Simulation summary

[r2SCAN] Ni2CuIn4Ga (space group R-3m), no spin: energy of formation = -0.18 eV/atom
[r2SCAN] Mg4CoNi3Si4 (space group #111): energy of formation = -0.37 eV/atom
[PET-OMAD-S+D3(BJ) (machine-learned potential)] Si3GeS4Se4 (space group #1): energy of formation = -0.50 eV/atom
[r2SCAN+rVV10] KB3O5 (space group P21/c): energy of formation = -2.60 eV/atom; vs experiment: K2B6O10 (phase not stated): formation enthalpy -1107.4 kcal/mol (polycrystal, 298 K, solution calorimetry)
[r2SCAN+D4] SbSBrCl6 (space group #2): energy of formation = -0.60 eV/atom
[PBE] HfZrCl8 (space group #28): energy of formation = -1.84 eV/atom
[r2SCAN] Cu2TiAl (space group #225): energy of formation = -0.34 eV/atom
[r2SCAN] Sc5NiTl2Pb (space group Cmcm): energy of formation = -0.46 eV/atom
[HSE06] BiF5 (space group I4/m): energy of formation = -1.80 eV/atom
[r2SCAN] α-Mg2SiO4: energy of formation = -3.08 eV/atom; vs experiment: formation enthalpy -2174 kJ/mol, or -3.2189 eV/atom (298 K)
[r2SCAN] zircon-type ScAsO4 (space group I41/amd): energy of formation = -2.47 eV/atom
[r2SCAN] MgSc2S4 (space group #227): energy of formation = -2.06 eV/atom
[r2SCAN+rVV10] RbBr2 (space group #12): energy of formation = -1.32 eV/atom
[r2SCAN+rVV10] MgCuGa (space group #62): energy of formation = -0.18 eV/atom
[r2SCAN] AgBa2PF2 (space group P63/mmc): energy of formation = -2.50 eV/atom
[r2SCAN] LiPd2Pb (space group #225): energy of formation = -0.43 eV/atom
[r2SCAN+rVV10] SrAs2O6 (space group #162): energy of formation = -2.00 eV/atom
[PBEsol] Mg3Ti4C3O4 (space group #166): energy of formation = -1.98 eV/atom
[PET-MAD-S 1.6 (machine-learned potential)] Pt10AuAlP2 (space group #47): energy of formation = -0.44 eV/atom
[r2SCAN] monoclinic Cu2SiS3 (space group Cc): energy of formation = -0.55 eV/atom
[r2SCAN+rVV10] Na3TaTe4 (space group #215): energy of formation = -0.68 eV/atom
[r2SCAN] Li2PtH2 (space group #139): energy of formation = -0.55 eV/atom
[r2SCAN+rVV10] GeSb4Te4 (space group #164): energy of formation = -0.07 eV/atom
[r2SCAN] IrVO4 (space group #9): energy of formation = -1.77 eV/atom
[r2SCAN+rVV10] BiAlSe3 (space group Ama2): energy of formation = -0.69 eV/atom
[r2SCAN+rVV10] Li2EuPb (space group #225): energy of formation = -0.51 eV/atom
[HSE06] Li2HgI4 (space group #25): energy of formation = -0.87 eV/atom
[r2SCAN] La3SnN (space group Pm-3m): energy of formation = -1.15 eV/atom
[r2SCAN] Sr8Al12O21Te2 (space group #1): energy of formation = -3.00 eV/atom
[r2SCAN] MnFe2S4 (space group Pmn21): energy of formation = -0.67 eV/atom
[r2SCAN+rVV10] RbLuTeS (space group #160): energy of formation = -1.80 eV/atom
[r2SCAN] K2PbGeI6 (space group #7): energy of formation = -1.00 eV/atom